Crystal; Space group; Method; Remark; Result
hexagonal Y4BiN3; P6_3/mmc; r²SCAN; -; "reflectivity (450 nm) 19 %; reflectivity (550 nm) 39 %; reflectivity (633 nm) 49 %; reflectivity (650 nm) 51 %"
non-crystalline Si-Y-B-O (cation ratio Si:Y:B = 56:31:13); -; r2SCAN with HSE06's shift; a learned potential made the glass; "calculated E_Tauc 6.667 eV; refractive index n at λ = 633 nm 1.664"